Calculated properties

Compound; Symmetry; System; Functional; Lowest zone-center optical phonon frequency (negative if imaginary) [cm⁻¹]
Y3Ag4InS8; C2/m; -; MACE-MPA-0 (machine-learned potential); 21.39
orthorhombic SiS2; Ibam; +3% uniaxial strain along [100]; HSE06+D3; 56.26
Na₂Ag₂TiS₄; C222; -; HSE06; -56.10
ordered AlTe₀.₂₅Se₀.₂₅S₀.₅; R3m; -; PET-MAD-S 1.6+D3(BJ) (machine-learned potential); 22.41